formula; method; remark; result
P4/mmm NbIr(110) on Pa-3 PtP2(100); r2SCAN+rVV10; this method failed a lab check: work of separation; interface separation energy 4.19 J m-2
zinc-blende AlSb(110)/zircon-type ZrSiO4(100) interface; r2SCAN+rVV10; -; "interface separation energy 1.08 J m-2; d_min (film–substrate) 1.83 Å; interface dipole Δ 0.67 eV"
F-43m GaAs(111)B on Fddd RuGa2(001); r2SCAN+rVV10; -; "interface separation energy 1.55 J m-2; d_min (film–substrate) 2.39 Å; interface dipole Δ -0.11 eV"
rhombohedral CaCN2(01-12)/hexagonal MoSe2(0001) interface; r2SCAN+rVV10; -; "interface separation energy 0.332 J m-2; d_min (film–substrate) 3.12 Å; interface dipole Δ -0.134 eV"
cubic ZrO2(110)/rhombohedral RbIO3(11-20) interface; r2SCAN+rVV10; -; "interface separation energy 1.11 J m-2; d_min (film–substrate) 2.18 Å; interface dipole Δ 0.03 eV"
cubic Pd16S7(110)/hexagonal Cr2AlC(0001) interface; r2SCAN+rVV10; -; "interface separation energy 3.97 J m-2; d_min (film–substrate) 2.23 Å; contact potential difference Φ(Pd16S7) − Φ(Cr2AlC) 0.72 eV"
orthorhombic GeF2(100)/rhombohedral MgTiO3(01-12) interface, fit 2; r2SCAN+rVV10; -; "interface separation energy 1.22 J m-2; d_min (film–substrate) 1.83 Å; interface dipole Δ 0.623 eV"
orthorhombic W2C(101)/scheelite-type ZrGeO4(112) interface; r2SCAN+rVV10; this method failed a lab check: work of separation; interface separation energy 3.05 J m-2